formula & space group & method & result & experimental value \\
\hline
MgPdAl & Pnma & DFT (r2SCAN) & flat-surface solar absorptance 27 %; −ε$_1$/ε$_2$ at 633 nm 1.08; 633 nm reflectivity 74 %; light transmittance τ$_v$ of a layer of thickness 10 nm under daylight illumination 32 % & - \\
LuRh$_2$Sn & Fm$\bar{3}$m & DFT (r2SCAN) & maximum on-site magnetic moment 0.36 μB; magnetization 0.12 T; magnitude of the spin polarisation of the Fermi-level density of states 14 %; energy by which FM order is favored over the best competing order 10 meV per magnetic atom & - \\
Li$_2$WO$_4$ & R3 & DFT (PBE) & ΔH$_f$ -2.27 eV/atom & Li2WO4 (R-3): formation enthalpy = -1603 kJ/mol, or -2.373 eV/atom \\
niccolite (NiAs) & - & PBEsol+DMFT at 600 K with a fixed double counting, paramagnetic & DMFT gap in the paramagnetic phase 0.0 eV; DMFT mass enhancement 1/Z 1.2; coefficient of the T-linear electronic heat capacity per formula unit in DMFT 2.7 mJ/(mol K²); maximum DMFT instantaneous local moment √⟨m_z²⟩ 1.02 μB; maximum single-axis long-lived local moment of the paramagnetic phase from DMFT 0.0 μB & band gap = 0 eV (niccolite, metallic, no gap) \\